compound	space group	functional	remark	result
ZrZnBi2O6	No. 14	r2SCAN+rVV10	-	cell volume 259.2 Å³; number of formula units Z 2
WAu5	P2/m	HSE06	doubtful: the cells may be in different spin or electronic states, so their differences needn't come from the stated change	cell volume (6 atoms) 102.9 Å³; volume per atom 17.14 Å³
LiP3O8	No. 12	SCAN+rVV10	doubtful: it relaxed to a cell whose proportions differ from the given one's by over 8%	cell volume (Z = 2) 245.3 Å³
In3AgP2Te2	No. 115	PET-MAD-S 1.6 (machine-learned potential)	-	cell volume 236.5 Å³; number of formula units Z 1